First-principles data

Within r2SCAN + spin-orbit coupling, n-type carriers in BiPtSbO6 in P-31c is found to have a thermoelectric power (TEP) at 900 K with doping of 1e+18 per cubic centimetre of -744 μV/K, a thermoelectric power (TEP) at 900 K with doping of 1e+19 per cubic centimetre of -546 μV/K, a thermoelectric power (TEP) at 900 K with doping of 1e+20 per cubic centimetre of -348 μV/K and a thermoelectric power (TEP) at 900 K with doping of 1e+21 per cubic centimetre of -151 μV/K.
N-type carriers in SrGaSbO in P63mc was studied in HSE06 + spin-orbit coupling, where its thermoelectric power (TEP) at 900 K with doping of 1e+18 per cubic centimetre equals -678 μV/K, its thermoelectric power (TEP) at 900 K with doping of 1e+19 per cubic centimetre equals -480 μV/K, its thermoelectric power (TEP) at 900 K with doping of 1e+20 per cubic centimetre equals -285 μV/K and its thermoelectric power (TEP) at 900 K with doping of 1e+21 per cubic centimetre equals -114 μV/K.